| Compound | Symmetry | Method | Remark | Result |
|---|---|---|---|---|
| Mg1 Pd1 Si1 | P6_3/mmc | r2SCAN meta-GGA | - | unit cell volume 95.16 Å³; number of atoms in the cell 6; volume per atom 15.86 Å³ |
| Al4N2PAs | Pm | DFT (PBEsol) | - | unit-cell volume 123.4 Å³; number of formula units Z 1 |
| TaMoSi4C6 | P3m1 | HSE06 hybrid DFT | - | conventional cell volume (12 atoms) 135.9 Å³; volume per atom 11.33 Å³ |
| Zn3SSeTe | Cm | HISS+SOC | - | unit-cell volume 280.5 Å³; number of formula units Z 2; volume per atom 23.37 Å³ |
| Ni2 Pt1 | P-3m1 | DFT (PBEsol) | - | conventional cell volume (3 atoms) 36.83 Å³ |
| Cu1 In1 Sn1 Te4 | I-4 | DFT (PBEsol) | - | unit cell volume (Z = 2) 442.7 Å³; volume per atom 31.62 Å³ |
| I1 Se12 Ta3 | P4/mnc | HISS | - | unit cell volume 1818 Å³; number of atoms in the cell 64 |
| La3 O8 Se2 Ti3 | P2_1/m | r2SCAN+U | - | cell volume V (Z = 2) 511.0 Å³; volume per atom 15.97 Å³ |
| aluminum(III) oxide | R-3 | MACE-MPA-0 (machine-learned potential) | - | unit-cell volume (hexagonal axes) 275.7 Å³; number of formula units Z 6; volume per atom 9.191 Å³ |
| Ac2 Ba1 S4 | I-42d | r2SCAN meta-GGA | - | unit cell volume (Z = 4) 770.0 Å³ |
| Cs3 P1 | P6/mmm | PET-OMat-S (machine-learned potential) | - | unit cell volume 262.0 Å³; number of atoms in the cell 4 |
| full-Heusler Ru2MnSn | - | r2SCAN meta-GGA | - | volume of the conventional unit cell (Z = 4) 239.0 Å³ |
| CuCd2GaSe4 | I-42m | r2SCAN meta-GGA | - | cell volume (16 atoms) 402.9 Å³ |
| Si8SeS3 | Cm | BEEF-vdW | - | unit cell volume 554.7 Å³; number of formula units Z 2 |
| TeO2 | P-421m | r2SCAN meta-GGA | - | unit-cell volume (Z = 2) 105.9 Å³ |
| tungstia | P6_322 | r2SCAN meta-GGA | - | conventional cell volume 95.14 Å³; number of formula units Z 2; volume per atom 11.89 Å³ |
| Ge2 Hf1 O10 Zr2 | R-3m | MACE-MPA-0 (machine-learned potential) | - | cell volume (hexagonal axes) 471.7 Å³; number of atoms in the cell 45 |
| montroydite (HgO) | Pnma | DFT-LDA | - | cell volume 114.3 Å³; number of formula units Z 4; volume per atom 14.29 Å³ |
| Ag3 Co1 Zr4 | P4/mmm | MACE-MPA-0 (machine-learned potential) | - | volume of the unit cell (Z = 1) 152.7 Å³ |
| C2 Na1 O2 | C2/m | DFT-LDA | doubtful: it relaxed to a cell whose proportions differ from the given one's by over 8% | unit cell volume 231.7 Å³; number of atoms in the cell 20 |
| Be2 Ni1 S4 Si1 | Pmn2_1 | DFT (PBE) | - | volume of the unit cell 247.2 Å³; number of formula units Z 2 |
| Cl1 Cu2 I1 | Pmc2_1 | PET-OMAD-S (machine-learned potential) | - | unit cell volume 178.0 Å³; number of atoms in the cell 8 |
| At2 H4 Li5 Na1 | C222 | r2SCAN meta-GGA | - | conventional cell volume 387.5 Å³; number of formula units Z 2 |
| KCuTe | P63/mmc | r2SCAN+rVV10 | - | volume of the conventional unit cell (6 atoms) 167.6 Å³; volume per atom 27.93 Å³ |